{"compound": "Cu2HfTe3", "space_group": "C2/m", "method": "r2SCAN+rVV10", "magnetic moment per formula unit [μB]": 0.00}
{"compound": "Fe2PdPtNi4B4", "space_group": "Amm2", "method": "MS1", "remark": "another spin order may be lower", "magnetic moment per formula unit [μB]": 5.07}
{"compound": "Ti3MoC4", "space_group": "Pm-3m", "method": "DFT-r2SCAN", "magnetic moment per formula unit [μB]": 0.00}
{"compound": "CoHf2NbS6", "space_group": "#148", "method": "DFT-r2SCAN", "magnetic moment per formula unit [μB]": 0.00}